Simulation summary

HSE06 hybrid DFT predicts that K2SrU2O7 (space group I4/mmm) has a theoretical VBM–CBM gap of 3.77 eV.